Computed values

[PET-OMat-S (machine-learned potential)] Tl2NiH4 in I4/mmm, No. 139: volume of the conventional unit cell = 209.9 Å³, number of formula units Z = 2
[HSEsol] InAl3P4 in P-43m, No. 215: volume of the conventional unit cell (8 atoms) = 170.5 Å³, volume per atom = 21.31 Å³
[MACE-MPA-0 (machine-learned potential)] Ta4GaGeC2 in P-6m2, No. 187: volume of the conventional unit cell (Z = 1) = 114.2 Å³
[r2SCAN+rVV10] Sn3HfO8 in C2/m, No. 12: volume of the conventional unit cell (Z = 2) = 291.4 Å³
[r2SCAN+rVV10] C16H26Co2O4P2 in P-1, No. 2: volume of the conventional unit cell (50 atoms) = 492.5 Å³, volume per atom = 9.850 Å³
[PBE0+SOC] Be2Zn3S2Te3 in R3m, No. 160: volume of the conventional unit cell (hexagonal axes) = 682.8 Å³, number of formula units Z = 3
[HSE06] Ca3V2O8 (calcium orthovanadate) in C2/m, No. 12: volume of the conventional unit cell = 341.9 Å³, number of atoms in the cell = 26, volume per atom = 13.15 Å³
[LDA] ZrSnSe4 in P-3m1, No. 164: volume of the conventional unit cell = 145.6 Å³, number of formula units Z = 1
[r2SCAN] AlSb3Nb4O16 in P1, No. 1: volume of the conventional unit cell (24 atoms) = 336.6 Å³
[r2SCAN] Pb2Mg2STe2Se in Amm2: volume of the conventional unit cell = 472.0 Å³, number of formula units Z = 2
[SevenNet-l3i5 (machine-learned potential)] LaAl2Zn2 in P-3m1, No. 164: volume of the conventional unit cell = 112.7 Å³, number of formula units Z = 1
[LDA] BeCu2GeS4 in I-4, No. 82: volume of the conventional unit cell = 262.3 Å³, number of formula units Z = 2, volume per atom = 16.39 Å³
[r2SCAN] CsUNbO6 in P2_1/c, No. 14: volume of the conventional unit cell (Z = 4) = 685.1 Å³
[PBEsol] Sc3InBi2O4 in Amm2, No. 38: volume of the conventional unit cell = 349.3 Å³, number of formula units Z = 2
[HSE06] SrSnS2 in R-3m, No. 166: volume of the conventional unit cell (hexagonal axes) = 317.1 Å³, number of formula units Z = 3
[LDA] NaHfSe2 in P-3m1, No. 164: volume of the conventional unit cell = 83.80 Å³, number of formula units Z = 1, volume per atom = 20.95 Å³